Computed values

With CHGNet 0.3.0 (machine-learned potential), we obtain for sodium nickel oxide (Na2NiO2) (P-3m1, no. 164) (remark: doubtful: it relaxed to a cell whose proportions differ from the given one's by over 8%) a lowest ω_opt(Γ) (< 0 if imaginary) of 143.6 cm-1.